Calculated properties

Te3SeO8 in C2 / hybrid DFT (HSE06) / conventional cell volume (24 atoms) 363.3 Å³ / volume per atom 15.14 Å³
Ir3NiO6 in Cmmm / PBE+U / conventional cell volume (20 atoms) 230.2 Å³
Hf4Al2CN in P-3m1 / DFT (PBE) / conventional cell volume (8 atoms) 128.9 Å³
ZnTeO4 in P2/c / CHGNet 0.3.0 (machine-learned potential) / conventional cell volume 139.5 Å³ / number of formula units Z 2
stibivanite (VSb2O5) in C2/c / r²SCAN+U / conventional cell volume 484.5 Å³ / number of formula units Z 4
MgAl2B6 in P6/mmm / DFT (PBEsol) / conventional cell volume (Z = 1) 78.13 Å³
MgCo3SiB in P-62m / DFT (r2SCAN) / conventional cell volume 185.6 Å³ / number of formula units Z 3
Cs2CO3 in P21/c / r²SCAN+rVV10 / conventional cell volume 486.5 Å³ / number of formula units Z 4 / volume per atom 20.27 Å³
CoRuAl in F-43m / DFT (LDA) / conventional cell volume 175.8 Å³ / number of formula units Z 4
Fe2VSn in Fm-3m / DFT (PBEsol) / conventional cell volume 208.2 Å³ / number of formula units Z 4
KRhSe2 in R3m / DFT (r2SCAN) / conventional cell volume (hexagonal axes) 276.0 Å³ / number of atoms in the cell 12 / volume per atom 23.00 Å³
titania (TiO2) in P3_221 / DFT (PBEsol) / conventional cell volume 177.9 Å³ / number of atoms in the cell 9